PBEsol gives PbCaTi2O6 (P4/mmm) a volume of the unit cell (Z = 1) of 116.9 Å³.

PET-OMAD-S (machine-learned potential) gives AlInGaBAs4 (Pm) a volume of the unit cell of 171.4 Å³ and a number of formula units Z of 1.